DFT results

Within HSE06, Al5Cu2NiRh2 (space group Cm) is found to have an enthalpy of formation of -0.65 eV/atom.

Within r2SCANh, Ag47S24Sb (space group Amm2) is found to have a net spin moment of 0.00 μB/atom.

Al12Ca2Ir7 (space group P-6) was studied in r2SCAN, where its elastic tensor component C11 equals 186 GPa, its elastic tensor component C12 equals 124 GPa, its elastic tensor component C13 equals 108 GPa, its elastic tensor component C33 equals 234 GPa and its elastic tensor component C44 equals 70.4 GPa.

Within r2SCAN+SOC, electrons in PdSe4Sn (space group C2/m) (remark: The undoped crystal's own electrons and holes change the coefficient by 10 μV/K or more up to 10¹⁹ per cm³ at 300 K, up to 10²⁰ at 600 K and up to 10²⁰ at 900 K, and the second set's often at heavier doping and lower temperature too. Those values hang on the gap, and on giving electrons and holes the same relaxation time. r2SCAN usually makes a gap too narrow. HSE06 gives these bands a gap of 0.32 eV) is found to have a maximum power factor divided by relaxation time at room temperature with a Seebeck coefficient magnitude of at least 100 μV/K of 21 ×10¹⁰ W/(m K² s).

NiRuSi2 (space group P21) was studied in r2SCAN, where its elastic tensor component C44 equals 120 GPa, its elastic tensor component C55 equals 116 GPa, its elastic tensor component C66 equals 116 GPa, its elastic tensor component C15 equals 23.8 GPa, its elastic tensor component C25 equals -9.9 GPa and its elastic tensor component C35 equals 9.5 GPa.

Electrons in La4O12Zr3 (space group P-1) was studied in r2SCAN+SOC, where its Seebeck coefficient at 900 K and a carrier concentration of 1e+18 cm⁻³ equals -723 μV K⁻¹, its Seebeck coefficient at 900 K and a carrier concentration of 1e+19 cm⁻³ equals -524 μV K⁻¹, its Seebeck coefficient at 900 K and a carrier concentration of 1e+20 cm⁻³ equals -326 μV K⁻¹ and its Seebeck coefficient at 900 K and a carrier concentration of 1e+21 cm⁻³ equals -129 μV K⁻¹.

CdNi4 (space group I4/m) was studied in PBEsol+DMFT at 600 K with a fixed double counting, where its magnetic-ion contribution to the states at the poorer edge of the DMFT gap (0 if there is no gap or a wide band sets it) equals 0.00 %.

Within r2SCAN, Ag5F8Pd (space group I-4) is found to have an energy above the hull (EAH) of 37 meV per atom, a cohesive energy of 3.06 eV/atom and a D_calc of 7.09 g cm⁻³.

Within r2SCAN+rVV10, CoMn3Sb5 (space group C2/m) (remark: the magnetic order is undecided) is found to have a largest atomic magnetic moment of 3.72 μ_B, a J_s of 0.66 T, a Fermi-level spin polarization magnitude of 24 % and an energy gain of the FM state over the most stable alternative spin configuration of 4 meV per magnetic atom.

Ag2CoSc8 (space group C2/m) was studied in r2SCAN, where its average net Bader charge per Sc atom equals 1.21 e, its average net Bader charge per Co atom equals -3.63 e and its average net Bader charge per Ag atom equals -3.01 e.

BaPdPtSb2 (space group I4/mmm) was studied in r2SCAN, where its Drude plasma frequency equals 3.7 eV, its RMS Fermi speed equals 0.61 ×10⁶ m/s, its sum of the spin-up and spin-down DOS at the Fermi energy equals 0.36 per eV per atom, its electron-phonon interaction constant λ_el-ph equals 0.44, its transport electron-phonon coupling constant equals 0.43 and its median phonon energy weighted by α_tr²F(ω)/ω equals 9.6 meV.

Ca2O6TaV (space group P21/c) was studied in r2SCAN+U, where its energy separation to the next valence band of the same spin equals 0.00 eV.

Al8Sb7As (space group Fmm2) was studied in HSE06 (remark: doubtful: it includes the strain energy of another functional's geometry), where its enthalpy of formation equals -0.32 eV/atom.

Within r2SCAN+rVV10, AlCu3In2Te6 (space group I-42d) is found to have a net spin moment of 0.00 μB/atom.

Within r2SCAN, SrCaPd5As2 (space group P4/mmm) (remark: metallic, and in good metals electrons carry most of the heat) is found to have a Pugh's ratio B/G of 1.96, a longitudinal sound velocity of 3.43 km/s, a v_t of 1.89 km/s, a mean sound velocity v_m of 2.11 km/s, a T_D of 235 K and a minimal lattice thermal conductivity (k_min) of 0.57 W/m·K.

Within r2SCANh, YS2 (space group C2/m) is found to have a computed band gap of 2.84 eV.